Simulation summary

Within r2SCAN+rVV10, triclinic C8H32Mg2N2O24 (P-1) is found to have an electron mass (at 2° from a) of 23 m_e.